{"formula": "CaB₂C₆", "sg": "Amm2", "xc": "r2SCAN", "calculated minimum direct band gap [eV]": 0.77}
{"formula": "BaGe2O5", "sg": "Cmce", "xc": "HSE06", "calculated minimum direct band gap [eV]": 3.96, "calculated energy gap including spin-orbit interaction [eV]": 3.96, "density [g cm⁻³]": 6.12, "formation energy with respect to competing phases [meV atom⁻¹]": 59}
{"formula": "Cd₂(PO₄)F", "sg": "Pnnm", "xc": "HSE06", "calculated minimum direct band gap [eV]": 4.29, "calculated energy gap including spin-orbit interaction [eV]": 4.29, "density [g cm⁻³]": 4.66, "formation energy with respect to competing phases [meV atom⁻¹]": 61}
{"formula": "C22H16N2", "sg": "P-1", "xc": "HSE06", "calculated minimum direct band gap [eV]": 3.28, "calculated energy gap including spin-orbit interaction [eV]": 3.05}